{"formula": "CsCl-type RuSc", "xc": "GGA-PBEsol", "unit cell volume (2 atoms) [Å³]": 31.82, "volume per atom [Å³]": 15.91}
{"formula": "rhombohedral BiGaO6Sr2", "sg": "R-3", "xc": "r²SCAN", "unit cell volume (hexagonal axes, 30 atoms) [Å³]": 390.9}
{"formula": "In4AsPSb2", "sg": "I-4", "xc": "SG4", "conventional cell volume [Å³]": 485.3, "number of formula units Z": 2, "volume per atom [Å³]": 30.33}
{"formula": "SrTiO3", "sg": "Amm2", "xc": "rigid-ion Morse (force field)", "remark": "doubtful", "unit-cell volume (Z = 2) [Å³]": 120.7, "volume per atom [Å³]": 12.07}
{"formula": "Mg2TiGeO6", "sg": "R3", "xc": "SevenNet-l3i5+D3(BJ) (machine-learned potential)", "cell volume V (hexagonal axes, Z = 3) [Å³]": 302.9}
{"formula": "orthorhombic LaFeO3", "sg": "Pnma", "xc": "GGA-PBE", "unit cell volume (Z = 4) [Å³]": 247.8}
{"formula": "monoclinic N5NbSrZr2", "sg": "C2/m", "xc": "r²SCAN", "unit cell volume (36 atoms) [Å³]": 472.7, "volume per atom [Å³]": 13.13}
{"formula": "CsHgBrICl", "sg": "P21/m", "xc": "r²SCAN", "unit-cell volume [Å³]": 429.3, "number of formula units Z": 2}
{"formula": "hexagonal Laves phase Os2Y", "xc": "PBE+D3", "unit cell volume [Å³]": 212.3, "number of formula units Z": 4, "volume per atom [Å³]": 17.69}
{"formula": "Sc2SiSe", "sg": "Cmcm", "xc": "r²SCAN", "cell volume V (Z = 4) [Å³]": 307.9}
{"formula": "rhombohedral ordered ZnSe0.5Te0.5", "sg": "R3m", "xc": "r²SCAN", "cell volume V (hexagonal axes, 24 atoms) [Å³]": 614.6}
{"formula": "Sc4RhPd3", "sg": "P4/mmm", "xc": "r²SCAN+SOC", "cell volume (Z = 1) [Å³]": 140.3}
{"formula": "tetragonal Al2CTe", "sg": "I-42d", "xc": "r²SCAN+rVV10", "cell volume V [Å³]": 296.6, "number of atoms in the cell": 16}
{"formula": "tetragonal CdSe4TiZn", "sg": "I-4", "xc": "GGA-PBEsol", "unit cell volume [Å³]": 356.8, "number of atoms in the cell": 14, "volume per atom [Å³]": 25.49}
{"formula": "tetragonal KO6ScZr2", "sg": "I-42m", "xc": "SevenNet-0 (machine-learned potential)", "volume of the conventional unit cell (Z = 2) [Å³]": 264.9}
{"formula": "Hg2SCN", "sg": "P-1", "xc": "optB88-vdW", "unit cell volume (Z = 2) [Å³]": 224.9}